First-principles data

tetragonal CoFeSi2 [P4/mmm] by mBEEF => unit cell volume (4 atoms) 40.63 Å³
orthorhombic ZrSc2O [Cmmm] by r2SCAN => unit cell volume (Z = 2) 141.0 Å³
tetragonal ZrSc2Mg [P4/mmm] by SOGGA => unit cell volume 91.36 Å³, number of atoms in the cell 4, volume per atom 22.84 Å³
Na2NbReO6 [P21/c] by r2SCAN => unit cell volume (Z = 2) 230.4 Å³, volume per atom 11.52 Å³